Computed values

[r2SCAN] Ag₂TeS₃ in Cc: mean on site force constant (Ag) = 38 N/m, mean on site force constant (Te) = 189 N/m, mean on site force constant (S) = 104 N/m
[r2SCAN] ScNi4As2 in P42/mnm: mean on site force constant (Sc) = 89 N/m, mean on site force constant (Ni) = 133 N/m, mean on site force constant (As) = 198 N/m
[r2SCAN+U] Ca(VO)₂(PO₄)₂ in Fdd2: mean on site force constant (Ca) = 93 N/m, mean on site force constant (V) = 442 N/m, mean on site force constant (P) = 992 N/m, mean on site force constant (O) = 333 N/m
[r2SCAN] K₂Zn(SeO₃)₂ in R3̄m: mean on site force constant (K) = 41 N/m, mean on site force constant (Zn) = 110 N/m, mean on site force constant (Se) = 586 N/m, mean on site force constant (O) = 214 N/m
[r2SCAN] LaNiSb in F-43m: mean on site force constant (La) = 136 N/m, mean on site force constant (Ni) = 35 N/m, mean on site force constant (Sb) = 111 N/m
[r2SCAN+rVV10] Sr₅As₂OS in P4/mmm: mean on site force constant (Sr) = 83 N/m, mean on site force constant (As) = 66 N/m, mean on site force constant (O) = 133 N/m, mean on site force constant (S) = 63 N/m
[r2SCAN] TaGe in P2₁3: mean on site force constant (Ta) = 219 N/m, mean on site force constant (Ge) = 169 N/m
[r2SCAN] Ca₂YNbO₆ in P2₁/c: mean on site force constant (Ca) = 119 N/m, mean on site force constant (Y) = 256 N/m, mean on site force constant (Nb) = 438 N/m, mean on site force constant (O) = 175 N/m
[r2SCAN] La2MgZrO6 in P21/c: mean on site force constant (La) = 185 N/m, mean on site force constant (Mg) = 159 N/m, mean on site force constant (Zr) = 384 N/m, mean on site force constant (O) = 159 N/m
[r2SCAN+rVV10] Ca₂SnI₆ in P3̄1m: mean on site force constant (Ca) = 68 N/m, mean on site force constant (Sn) = 57 N/m, mean on site force constant (I) = 45 N/m
[r2SCAN] rubidium fluoroberyllate in Pnma: mean on site force constant (Rb) = 43 N/m, mean on site force constant (Be) = 308 N/m, mean on site force constant (F) = 118 N/m
[r2SCAN] dicopper tin trisulfide in Cmc2₁: mean on site force constant (Cu) = 60 N/m, mean on site force constant (Sn) = 188 N/m, mean on site force constant (S) = 136 N/m
[r2SCAN] K₃AuSn₄ in Pmmn: mean on site force constant (K) = 20 N/m, mean on site force constant (Au) = 69 N/m, mean on site force constant (Sn) = 85 N/m
[r2SCAN] rambergite (manganese monosulfide): mean on site force constant (Mn) = 110 N/m, mean on site force constant (S) = 129 N/m
[r2SCAN] Sc₄In₂O₉ in P3̄c1: mean on site force constant (Sc) = 251 N/m, mean on site force constant (In) = 260 N/m, mean on site force constant (O) = 185 N/m
[r2SCAN] beryllium diphosphide in P2₁/c: mean on site force constant (Be) = 159 N/m, mean on site force constant (P) = 237 N/m